Calculated properties

We ran r²SCAN with HSE06 band edges on Ti3AlC2 on InAs(001) (remark: this method failed its lab check) and found that its electron barrier is -0.47 eV and its hole barrier is 0.72 eV. We ran r²SCAN+rVV10 on a graphite contact to monolayer GaTe and found that its unrelaxed work of separation is 0.267 J/m², its spacing is 3.649 Å, its work function of the contact is 4.313 eV and its change of vacuum level on adding the sheet is 0.254 eV. We ran r²SCAN+rVV10 and r²SCAN on zinc hexafluoroarsenate [P-1] and found that its strongest infrared line is 601 cm-1, its strongest infrared line's intensity is 440 km/mol, its total infrared intensity is 3321 km/mol and its highest polar longitudinal frequency is 790 cm-1. When In6N5As [P31m] is calculated with PBE0, the calculated widest gap near the Fermi level is 0.979 eV and the calculated gap between filled and empty levels is 0.979 eV. We ran r²SCAN on SrAg2BSe4 [I222] and found that its formation energy is -0.71 eV/atom. We ran r²SCAN+rVV10 on Cs3PmTm2Te6 [C2/m] (remark: 4f levels left out) and found that its energy above hull is 3 meV/atom, its density is 5.89 g/cm³ and its formation energy with spin-orbit coupling is -1.633 eV/atom. We ran PET-OMAD-S (machine-learned potential) on MgAl2Se4 [P-42m] and found that its shear modulus (Hill average) is 19.39 GPa, its Young's modulus (Hill average) is 50.17 GPa, its elastic constant C11 is 61.71 GPa, its elastic constant C12 is 44.24 GPa, its elastic constant C13 is 26.45 GPa and its elastic constant C33 is 53.22 GPa. We ran r²SCAN on ZnPdF6 [R-3] (at 600 K) and found that its cubic forces at classical thermal displacements percent of harmonic is 24, its four phonon percent of heat carrying phonons scattering is 17 and its tunnelling percent of conductivity is 13. When InGa2 [I4/mmm] (lattice parameters set to InSn2 values) is calculated with HSEsol, the calculated band gap is 0.00 eV. When CrTaO4 [I41md] (at 300 K) is calculated with r²SCAN+U, the frequency below which heat is carried in 100 nm grains (50%) is 104 cm-1 and the frequency below which heat is carried in 100 nm grains (90%) is 294 cm-1. When monolayer arsenene on TiS2 is calculated with r²SCAN+rVV10, the unrelaxed work of separation is 0.251 J/m², the spacing is 3.34 Å, the work function of the contact is 5.994 eV and the change of vacuum level on adding the sheet is -0.440 eV. When holes in RbSc(SO4)2 [P-3m1] is calculated with r²SCAN + spin-orbit coupling, the Seebeck coefficient at 900 K (doping 1e+18 per cm³) is 867 μV/K, the Seebeck coefficient at 900 K (doping 1e+19 per cm³) is 669 μV/K, the Seebeck coefficient at 900 K (doping 1e+20 per cm³) is 470 μV/K and the Seebeck coefficient at 900 K (doping 1e+21 per cm³) is 272 μV/K. We ran r²SCAN on MgGa2As2 [P2/m] and found that its states at the Fermi level per eV per atom of its element (Ga 4s) is 0.013, its states at the Fermi level per eV per atom of its element (Ga 4p) is 0.030, its states at the Fermi level per eV per atom of its element (As 4s) is 0.002 and its states at the Fermi level per eV per atom of its element (As 4p) is 0.064. When ScCo2As2 [P4/nmm] is calculated with r²SCAN, the permittivity at 633 nm (ε1) is 6.7 and the permittivity at 633 nm (ε2) is 19. We ran HSE06 on LiSn3AsTe5 [R3m] and found that its density is 6.02 g/cm³ and its energy above competing phases is 49 meV/atom. When ZrAgAl2 [P4/mmm] is calculated with HSE06, the density of states within about 0.2 eV of the Fermi level is 0.290 states/eV per atom and the mean Fermi velocity is 7.255 10⁵ m/s. When hexagonal gallium(III) sulfide [P61] is calculated with r²SCAN (remark: signs depend on the cell's orientation), the second-harmonic coefficient (d33) is -19.4 pm/V and the second-harmonic coefficient (d31) is 6.77 pm/V. We ran r²SCAN+rVV10 on CaTi2O4(001) grown on CdTe(100) (remark: this method failed a lab check: work of separation) and found that its work of separation is 1.21 J/m². When LiDyS2 [R-3m] is calculated with r²SCAN, the bulk over shear modulus is 1.65, the longitudinal sound speed is 4.44 km/s, the transverse sound speed is 2.57 km/s, the mean sound speed is 2.85 km/s, the Debye temperature is 311 K and the minimum lattice thermal conductivity is 0.72 W/(m K). We ran r²SCAN+rVV10 and r²SCAN on Sn2SeS3 [Cm] (remark: signs depend on the cell's orientation) and found that its piezoelectric strain coefficient (d31) is 0.6 pC/N, its piezoelectric strain coefficient (d32) is 0.7 pC/N, its piezoelectric strain coefficient (d33) is -1.9 pC/N and its piezoelectric strain coefficient (d35) is -1.6 pC/N. We ran HSE06+D3(BJ) on a La-for-Ta substitution (site 2 of 2) in monoclinic tantalum ditelluride [C2/m] (11.1% La doping) (remark: doubtful: the cells may differ in a second way, such as a distortion that only some of them made, so their differences needn't come from the stated change) and found that its density of states within about 0.4 eV of the Fermi level is 0.321 states/eV per atom. When Ba2W2N5 [C2/m] is calculated with Boltzmann equation in r²SCAN+rVV10 (remark: without scattering by electrons), the ratio of the best direction's lattice thermal conductivity to the worst's at 300 K by the Boltzmann equation in r2SCAN is 1.31, the lattice thermal conductivity in its worst direction at 300 K by the Boltzmann equation in r2SCAN is 1.99 W/(m K), the mean lattice thermal conductivity at 300 K by the Boltzmann equation in r2SCAN is 2.28 W/(m K) and the mean lattice thermal conductivity in r2SCAN with dispersion forces at 300 K in grains of 20 nm is 1.56 W/(m K). When NaH2AsO4·H2O [P21/m] is calculated with r²SCAN+rVV10, the bulk over shear modulus is 2.23, the longitudinal sound speed is 4.67 km/s, the transverse sound speed is 2.47 km/s, the mean sound speed is 2.77 km/s, the Debye temperature is 382 K and the minimum lattice thermal conductivity is 1.2 W/(m K). We ran r²SCAN on Ba8AgAu2P [P2/m] and found that its resistivity times mean free path along worst axis is 83.6 ×10⁻¹⁶ Ω m² and its spin polarisation of current is -7 %.